Computed values

monoclinic Cu2Ti3O8 in C2/m | r2SCAN+U | unit cell volume: 284.7 Å³ | number of atoms in the cell: 26